Simulation summary

HfSiN2O (Cc, monoclinic); MACE-MPA-0+D3(BJ) (machine-learned potential); unit-cell volume (20 atoms): 297.9 Å³
Bi2Sc6PS3 (C2/m, monoclinic); r2SCAN+SOC; unit-cell volume (24 atoms): 500.6 Å³
Cd8SeSTe6 (Cm, monoclinic); GGA-PBEsol; unit-cell volume: 1026 Å³; number of formula units Z: 2
NiPtGeSi (Pmn21, orthorhombic); GGA-PBEsol; unit-cell volume (Z = 2): 112.7 Å³
Rb2SeO3 (P321, trigonal); r2SCAN meta-GGA; unit-cell volume: 259.4 Å³; number of formula units Z: 2; volume per atom: 21.62 Å³
Sn5Ge3Si2 (Cm); PET-OMat-S (machine-learned potential); unit-cell volume: 582.6 Å³; number of atoms in the cell: 20
fluorite-type CoSi2 (Fm-3m); SCAN; unit-cell volume: 148.8 Å³; number of atoms in the cell: 12
Zn2Pb2Se3Te (Cm, monoclinic); r2SCAN meta-GGA; unit-cell volume: 463.7 Å³; number of formula units Z: 2
Pt3Ga7 (Im-3m); r2SCAN meta-GGA; unit-cell volume: 681.0 Å³; number of atoms in the cell: 40
Ni4Co3MnB4 (P-3m1, trigonal); r2SCAN meta-GGA; unit-cell volume (Z = 1): 112.1 Å³
BeCd5S3Te3 (Cm, monoclinic); r2SCAN meta-GGA; unit-cell volume (24 atoms): 665.0 Å³
L12 Pd3Ti; GGA-PBEsol; unit-cell volume (Z = 1): 57.96 Å³
In3NAs2 (Imm2); GGA-PBE; unit-cell volume (12 atoms): 294.7 Å³
Cr2Ti2C3 (C2/m, monoclinic); HSE06 hybrid DFT; unit-cell volume: 142.2 Å³; number of formula units Z: 2; volume per atom: 10.16 Å³
ScSbO4 (Cmmm, orthorhombic); MACE-MPA-0 (machine-learned potential); unit-cell volume (Z = 2): 147.5 Å³
Ba4Ag3Ga (Pmm2); r2SCAN meta-GGA; unit-cell volume: 289.5 Å³; number of atoms in the cell: 8
PbTi2N (P63/mmc, hexagonal); r2SCAN meta-GGA; unit-cell volume: 121.5 Å³; number of formula units Z: 2
tetragonal LaC2 (I4/mmm); r2SCAN meta-GGA; unit-cell volume: 102.8 Å³; number of atoms in the cell: 6
Pd2TiHf3 (P4mm, tetragonal); HSE12s; unit-cell volume: 112.0 Å³; number of formula units Z: 1; volume per atom: 18.66 Å³
MoVCrO6 (P42nm, tetragonal); r2SCAN meta-GGA; unit-cell volume: 184.9 Å³; number of atoms in the cell: 18
PtMn5 (Cmmm, orthorhombic); GGA-PBEsol (remark: doubtful); unit-cell volume (Z = 2): 141.1 Å³
RuGdRbH6 (F-43m, cubic); r2SCAN meta-GGA; unit-cell volume: 423.4 Å³; number of formula units Z: 4; volume per atom: 11.76 Å³
GeSiC (P3m1, trigonal); PET-OMat-S (machine-learned potential); unit-cell volume: 85.59 Å³; number of atoms in the cell: 6
Pb2ZnSi2O7 (C2/c); r2SCAN meta-GGA; unit-cell volume: 673.4 Å³; number of atoms in the cell: 48
Zn3MgBa2As4 (P42/mcm, tetragonal); r2SCAN+rVV10; unit-cell volume (20 atoms): 466.4 Å³
Mg2RuSn (P63/mmc); r2SCAN meta-GGA; unit-cell volume (8 atoms): 154.4 Å³
C28H10F8Se4 (P21/c, monoclinic); r2SCAN+D3(BJ); unit-cell volume (100 atoms): 1166 Å³; volume per atom: 11.66 Å³
PtNi3GeSi3 (Pm); GGA-PBEsol; unit-cell volume: 103.5 Å³; number of formula units Z: 1; volume per atom: 12.94 Å³
CoFe2Mn2 (Cm, monoclinic); MEAM (force field); unit-cell volume (10 atoms): 118.6 Å³
Ga2Y (P6/mmm, hexagonal); r2SCAN meta-GGA; unit-cell volume: 62.42 Å³; number of formula units Z: 1; volume per atom: 20.81 Å³
Al3NiNb2 (R-3m, rhombohedral); N12; unit-cell volume (hexagonal axes): 259.5 Å³; number of atoms in the cell: 18; volume per atom: 14.42 Å³
Bi6VP4 (P63mc, hexagonal); GGA-PBE; unit-cell volume: 662.4 Å³; number of atoms in the cell: 22